Simulation summary

YYbSe3 (Cmcm) by r2SCAN+rVV10 → DOS at EF with SOC 0.49 per eV per atom
BiAlPd2 (P4/mmm) by DFT (r2SCAN) → DOS at EF with SOC 0.33 per eV per atom
IrMg2CuO6 (P2_1/c) by DFT (r2SCAN) → DOS at EF with SOC 0.06 per eV per atom, cohesive energy per atom with spin-orbit coupling (SOC) 4.69 eV atom⁻¹
Sn3Ni4MgLa2 (P-4m2) by DFT (r2SCAN) → DOS at EF with SOC 0.66 per eV per atom
SnNi3S4 (C2) by DFT (r2SCAN) → DOS at EF with SOC 0.20 per eV per atom
Pd2Pt2Sn (C2/m) by DFT (r2SCAN) → DOS at EF with SOC 0.56 per eV per atom
Hf6CuSn2 (P-62m) by DFT (r2SCAN) → DOS at EF with SOC 0.70 per eV per atom
RuMnTa2 (P4/mmm) by DFT (r2SCAN) → DOS at EF with SOC 0.46 per eV per atom, cohesive energy per atom with spin-orbit coupling (SOC) 6.37 eV atom⁻¹
Ba2Au4GeSb3 (P-4m2) by r2SCAN+rVV10 → DOS at EF with SOC 0.33 per eV per atom
Sr10Bi4O3 (I4/mmm) by r2SCAN+rVV10 → DOS at EF with SOC 0.38 per eV per atom
SnPdPr (P-62m) by DFT (r2SCAN) → DOS at EF with SOC 0.32 per eV per atom
Sn3YS6 (P2_1/m) by DFT (r2SCAN) → DOS at EF with SOC 0.28 per eV per atom
HgCu2NaCl6 (C2/c) by r2SCAN+U+rVV10 → DOS at EF with SOC 0.23 per eV per atom
Au5Ag (Cm) by DFT (r2SCAN) → DOS at EF with SOC 0.30 per eV per atom
Li3AmAs2 (P-3m1) by DFT (r2SCAN) → DOS at EF with SOC 0.47 per eV per atom
InPd8Sb2 (Cm) by DFT (r2SCAN) → DOS at EF with SOC 0.38 per eV per atom